First-principles data

| Crystal | Symmetry | System | Method | Remark | Result |
|---|---|---|---|---|---|
| Cu4In3AlO8 | C2/m, No. 12 | neutral O_i defect, calculated in a cell of 32 atoms | r²SCAN | - | M_tot per cell 2 μ_B; highest spin magnetic moment among all atomic sites 0.412 μ_B |
| Mg2ZnO3 | Cc, No. 9 | - | r2SCAN shifted to the HSE06 gap | - | photon energy at which the direct absorption coefficient reaches 1 μm⁻¹ 4.20 eV; theoretical offset of the absorption onset above the band gap 0.05 eV; photon energy at which the direct absorption coefficient reaches 10 μm⁻¹ 4.83 eV; absorption coefficient at 589 nm from direct transitions 0.00 per μm; theoretical maximum power conversion efficiency of a 0.5 μm thick solar cell from direct absorption 0.0 % |
| ordered Ta2.5Nb0.5C2 | C2/m, No. 12 | - | r2SCAN+DMFT at 600 K with a fixed double counting | - | magnetic-ion share of the DMFT DOS at the gap edge where that share is smaller (0 if gapless or if a wide band sets the gap) 0.00 % |
| CsBi3Se5 | Pnma, No. 62 | - | r2SCAN+rVV10 | - | average Bader volume of Cs 38.2 Å3; average Bader volume of Bi 24.1 Å3; average Bader volume of Se 36.0 Å3 |
| Ba2CaTe3 | P-3m1, No. 164 | - | r2SCAN+rVV10 | - | second-order elastic constant C11 59.3 GPa; second-order elastic constant C12 19.0 GPa; second-order elastic constant C13 26.0 GPa; second-order elastic constant C33 55.4 GPa; second-order elastic constant C44 28.9 GPa; second-order elastic constant C14 10.0 GPa |
| SrAgScSe3 | P21/m, No. 11 | electrons | HSE06+SOC | - | thermoelectric power at 600 K and a carrier density of 1e+18 cm⁻³ -531 μV K⁻¹; thermoelectric power at 600 K and a carrier density of 1e+19 cm⁻³ -334 μV K⁻¹; thermoelectric power at 600 K and a carrier density of 1e+20 cm⁻³ -151 μV K⁻¹; thermoelectric power at 600 K and a carrier density of 1e+21 cm⁻³ -36 μV K⁻¹ |
| MgCO3·3H2O | P21/c | - | r2SCAN+rVV10 | - | m_e* 0.60 m₀ |
| SbTeSe | C2/m, No. 12 | - | r2SCAN+D4 | - | bulk modulus 24 GPa |
| Cs2AuTaS4 | Fddd, No. 70 | - | r2SCAN+rVV10 | - | effective mass of holes in the a direction 0.96 m₀; hole effective mass along [010] 3.0 m₀; hole effective mass along [001] 35 m₀ |
| SrScAs | P4/nmm, No. 129 | neutral V_As defect, calculated in a cell of 48 atoms | r²SCAN | - | mean outward NN displacement Δr around the defect 0.002 angstrom; largest atomic shift in the host crystal 0.082 angstrom |
| La6CoPb2 | Fm-3m | - | r²SCAN | - | formation energy per atom -0.47 eV/atom |
| Fr2LiAmBr6 | Fm-3m | - | r2SCAN+rVV10 | - | m_e* 4.30 m₀ |
| RbLiCrO4 | P63 | - | r²SCAN | - | convex hull distance ΔE_hull 0.0 meV per atom; cohesive energy (E_coh) 4.61 eV/atom; theoretical density 3.02 g cm⁻³ |
| BiSbTeO6 | P-31c, No. 163 | - | HSE | - | theoretical E_g 2.30 eV |
| Li4Tl3Sn | I4/mmm, No. 139 | - | r²SCAN | - | lightness in the CIE L*a*b* color space 96; CIELAB a* 0.00; yellowness (b*) 1; chroma (C*_ab) 1 |
| InGa26N27 | Fm-3m, No. 225 | - | r2SCANh | - | theoretical E_g 1.88 eV |
| LiCrAs2O7 | C2, No. 5 | - | r2SCAN+U | - | convex hull distance ΔE_hull 0.0 meV per atom; theoretical density 4.25 g cm⁻³ |
| B1 neodymium monoantimonide | - | - | r2SCAN+rVV10 | - | density of states at the Fermi level 0.11 per eV per atom |
| YFe2B6 | Immm, No. 71 | - | r²SCAN | - | second-order elastic constant C11 435 GPa; second-order elastic constant C12 124 GPa; second-order elastic constant C13 78.5 GPa; second-order elastic constant C22 321 GPa; second-order elastic constant C23 132 GPa; second-order elastic constant C33 513 GPa |
| CsCl3 | R-3m, No. 166 | - | r2SCAN+rVV10 | - | theoretical E_g 2.77 eV |
| 1L-WS2 on an Y (10-10) electrode | - | - | r2SCAN+rVV10 with HSE06 band edges | this method failed a lab check: a barrier's change between two contacts, against spectra | φ_Bn 0.632 eV; φ_Bp 1.43 eV |
| HfZrRh2Sb2 | R3m, No. 160 | - | r²SCAN | - | root-mean-square displacement of Hf along one axis at 298 K 0.061 angstrom; root-mean-square displacement of Zr along one axis at 298 K 0.061 angstrom; root-mean-square displacement of Rh along one axis at 298 K 0.063 angstrom; root-mean-square displacement of Sb along one axis at 298 K 0.063 angstrom |
| TaCu2Al | P4mm | (110) surface, 9.9 Å film | WC | - | average DOS within approximately ±0.2 eV of the Fermi level 0.523 states/eV per atom |
| Y2C3 (diyttrium tricarbide) | I-43d, No. 220 | electrons | HSE06+SOC | - | thermoelectric power at 900 K and a carrier density of 1e+18 cm⁻³ -11 μV K⁻¹; thermoelectric power at 900 K and a carrier density of 1e+19 cm⁻³ -11 μV K⁻¹; thermoelectric power at 900 K and a carrier density of 1e+20 cm⁻³ -15 μV K⁻¹; thermoelectric power at 900 K and a carrier density of 1e+21 cm⁻³ -47 μV K⁻¹ |